First-principles data

According to r²SCAN+rVV10, monoclinic C₁₂H₁₅NO₅ (space group P2₁) has a NN H–O separation of 0.98 angstrom, a NN C–H separation of 1.07 angstrom, a NN C–O separation of 1.24 angstrom and a NN C–N separation of 1.35 angstrom.

At the DFT-r2SCAN level, trigonal CrCmPoO₆ (space group P3̄1c) shows a NN Cr–O separation of 1.95 angstrom, a NN Po–O separation of 2.09 angstrom and a dNN(Cm–O) of 2.38 angstrom.

According to r²SCAN+rVV10, triclinic C₁₂H₁₀I₃N₂Sb (space group P1̄) has a NN H–C separation of 1.08 angstrom, a NN N–C separation of 1.34 angstrom, a smallest carbon–carbon separation d_min of 1.35 angstrom, a NN N–Sb separation of 2.42 angstrom, a NN Sb–I separation of 2.82 angstrom and a NN H–I separation of 2.95 angstrom.

According to DFT-r2SCAN, Hf3TaAl8 (space group R3m) has a smallest aluminum–aluminum separation d_min of 2.59 angstrom, a NN Hf–Al separation of 3.02 angstrom and a NN Ta–Al separation of 3.04 angstrom.